Q: What does r2SCAN+rVV10 give for Sc₂C (P-3m1, No. 164)?
A: The total spin moment per formula unit is 0.00 μB.

Q: What does r2SCAN give for BaNa₂P₄O₁₂ (P4/nbm, No. 125)?
A: The total magnetic moment is 0.00 μB per formula unit.